Formula; Symmetry; Theory; Shear modulus [GPa]; Young's modulus [GPa]; Poisson ratio; Density [g/cm³]; Hydrostatic bulk modulus [GPa]; Universal anisotropy index
Mn2Rh2O7; #227; r²SCAN+U; 76.0; 198; 0.30; 6.12; 167; 0.36